Computed values

formula & space group & experiment & theory & result \\
\hline
TiS & P-6m2 & - & r2SCAN meta-GGA & mean linear thermal expansion at 300 K 8.5 ppm/K; mean linear thermal expansion from 300 to 1000 K 9.6 ppm/K; fully quasi harmonic thermal expansion at 300 K 8.8 ppm/K; electrons part of thermal expansion 0.1 ppm/K; mean Gruneisen parameter at 300 K 1.54; thermal pressure at 300 K 3.7 MPa/K \\
eta-W6Co6C & - & - & r2SCAN meta-GGA & mean linear thermal expansion at 300 K 7.4 ppm/K; mean linear thermal expansion from 300 to 1000 K 7.9 ppm/K; fully quasi harmonic thermal expansion at 300 K 7.7 ppm/K; mean Gruneisen parameter at 300 K 2.08; thermal pressure at 300 K 6.4 MPa/K; zero point swelling 0.35 % of volume \\
wurtzite ZnSe & P63mc & ZnSe (F-43m): linear thermal expansion coefficient = 7.1 10⁻⁶/K (273 K); ZnSe (zincblende, F-43m): Grüneisen parameter = 0 (low-temperature limit, from thermal expansion) & r2SCAN meta-GGA & mean linear thermal expansion at 300 K 8.1 ppm/K; mean linear thermal expansion from 300 to 1000 K 8.6 ppm/K; fully quasi harmonic thermal expansion at 300 K 8.4 ppm/K; mean Gruneisen parameter at 300 K 0.90; thermal pressure at 300 K 1.5 MPa/K; zero point swelling 0.41 % of volume \\
15R-SiC & R3m & SiC (phase not stated): Grüneisen parameter = 0.76 (high-temperature value, thermal expansion); SiC (α, P63mc): linear thermal expansion coefficient = 4 10⁻⁶/K (polycrystal, 298 to 673 K) & r2SCAN meta-GGA & mean linear thermal expansion at 300 K 2.4 ppm/K; mean linear thermal expansion from 300 to 1000 K 4.2 ppm/K; fully quasi harmonic thermal expansion at 300 K 2.4 ppm/K; mean Gruneisen parameter at 300 K 0.75; thermal pressure at 300 K 1.6 MPa/K; zero point swelling 0.80 % of volume \\
orthorhombic NbNiB2 & Pnma & - & r2SCAN meta-GGA & mean linear thermal expansion at 300 K 6.5 ppm/K; mean linear thermal expansion from 300 to 1000 K 8.0 ppm/K; fully quasi harmonic thermal expansion at 300 K 6.7 ppm/K; electrons part of thermal expansion 0.1 ppm/K; mean Gruneisen parameter at 300 K 1.71; thermal pressure at 300 K 5.4 MPa/K \\
orthorhombic TaFeSi & Pnma & - & r2SCAN meta-GGA & mean linear thermal expansion at 300 K 6.9 ppm/K; mean linear thermal expansion from 300 to 1000 K 7.5 ppm/K; fully quasi harmonic thermal expansion at 300 K 7.1 ppm/K; electrons part of thermal expansion -0.1 ppm/K; mean Gruneisen parameter at 300 K 1.49; thermal pressure at 300 K 4.0 MPa/K \\
tetragonal Zn4BeS5 & I-4m2 & - & r2SCAN meta-GGA & mean linear thermal expansion at 300 K 7.2 ppm/K; mean linear thermal expansion from 300 to 1000 K 8.3 ppm/K; fully quasi harmonic thermal expansion at 300 K 7.4 ppm/K; mean Gruneisen parameter at 300 K 0.88; thermal pressure at 300 K 1.7 MPa/K; zero point swelling 0.63 % of volume \\
B20-type MnGe & - & - & r2SCAN meta-GGA & mean linear thermal expansion at 300 K 27.0 ppm/K; fully quasi harmonic thermal expansion at 300 K 33.0 ppm/K; electrons part of thermal expansion 0.3 ppm/K; mean Gruneisen parameter at 300 K 2.07; thermal pressure at 300 K 5.7 MPa/K; zero point swelling 0.93 % of volume \\